First-principles data

Within EAM (force field), L10 CuNi is found to have a volume of the unit cell (Z = 1) of 22.68 Å³.

Within r²SCAN, trigonal Rh₅GdH₃ [No. 157] is found to have a volume of the unit cell (9 atoms) of 110.1 Å³.

monoclinic Sn₂PbHg₃NaK₅ [No. 12] was studied in r2SCAN+rVV10, where its volume of the unit cell equals 1619 Å³ and its number of formula units Z equals 4.

hexagonal cadmium(II) telluride was studied in B1WC, where its volume of the unit cell (Z = 2) equals 135.7 Å³ and its volume per atom equals 33.93 Å³.

AgTlGe2As4 [I-4] was studied in r2SCAN+rVV10, where its volume of the unit cell equals 399.8 Å³ and its number of formula units Z equals 2.

orthorhombic GaPH₂Br₂ [No. 20] was studied in r²SCAN, where its volume of the unit cell (Z = 4) equals 587.5 Å³.

Within r²SCAN, tetragonal Tl₂NaRbSi₂ [No. 99] is found to have a volume of the unit cell of 180.3 Å³ and a number of atoms in the cell of 6.

Within HSE06, cubic Zn₅Sr [No. 216] is found to have a volume of the unit cell of 474.3 Å³ and a number of formula units Z of 4.

Within r²SCAN, tetragonal Ga₅InZn [No. 123] is found to have a volume of the unit cell (7 atoms) of 134.5 Å³ and a volume per atom of 19.21 Å³.

Within r2SCAN+rVV10, trigonal In₃AuCo [No. 156] is found to have a volume of the unit cell (5 atoms) of 96.23 Å³.

Within AM05, rhombohedral sodium metaborate (NaBO₂) [No. 167] is found to have a volume of the unit cell (hexagonal axes, Z = 18) of 809.3 Å³ and a volume per atom of 11.24 Å³.

hexagonal CdEuO₂ [No. 182] was studied in PBE+U, where its volume of the unit cell equals 448.6 Å³ and its number of formula units Z equals 6.

wurtzite lithium chloride was studied in MACE-MPA-0 (machine-learned potential), where its volume of the unit cell equals 86.18 Å³, its number of atoms in the cell equals 4 and its volume per atom equals 21.55 Å³.

Within r²SCAN, Y3Ga5Al6 [Pmmn] is found to have a volume of the unit cell of 528.6 Å³, a number of formula units Z of 2 and a volume per atom of 18.88 Å³.

Within GFN1-xTB (tight binding), monoclinic Bi₄Te₄SeS [No. 10] (remark: doubtful: it relaxed to a cell whose proportions differ from the given one's by over 8%) is found to have a volume of the unit cell of 278.0 Å³ and a number of formula units Z of 1.

Within r2SCAN+rVV10, SrAl [I4/mmm] is found to have a volume of the unit cell of 482.7 Å³ and a number of formula units Z of 8.

hexagonal La₅Ge₃N [No. 193] was studied in r²SCAN, where its volume of the unit cell (Z = 2) equals 479.7 Å³.

Within r²SCAN, monoclinic Fe₂BaS₃ [No. 6] is found to have a volume of the unit cell (Z = 2) of 269.5 Å³.

tetragonal GaIr₆Mo [No. 123] was studied in PET-MAD-S 1.6 (machine-learned potential), where its volume of the unit cell equals 114.9 Å³ and its number of atoms in the cell equals 8.

Within r²SCAN, monoclinic GaIn₄As₂Sb₃ [No. 8] is found to have a volume of the unit cell of 622.0 Å³, a number of formula units Z of 2 and a volume per atom of 31.10 Å³.

tetragonal ordered AgCl₀.₇₅Br₀.₂₅ [No. 121] was studied in GFN1-xTB (tight binding), where its volume of the unit cell (16 atoms) equals 458.3 Å³.

tetragonal Co₃Mn [No. 123] was studied in MEAM (force field), where its volume of the unit cell (Z = 1) equals 44.76 Å³.

Li2Zr2N3 [R-3m] was studied in r2SCAN+rVV10, where its volume of the unit cell (hexagonal axes) equals 222.4 Å³ and its number of atoms in the cell equals 21.

Within r2SCAN+rVV10, Pt3ZnAl5 [I-4m2] is found to have a volume of the unit cell of 306.2 Å³ and a number of formula units Z of 2.